Calculated properties

DFT (LDA) run on Sc2Zr2MoTc7 (space group R3m) finished: spin-fluctuation repulsion parameter μₛ = 0.17